First-principles data

Compound; Symmetry; Functional; Calculated bandgap [eV]
Mg6HfO8; Fm-3m; HSE06 hybrid DFT; 6.2
Li2ScPuO6; R3; HSE06 hybrid DFT; 3.1
Li6CoOF6; C2/m; HSE06 hybrid DFT; 3.9
InAlGe2O7; C2/m; HSE06 hybrid DFT; 4.2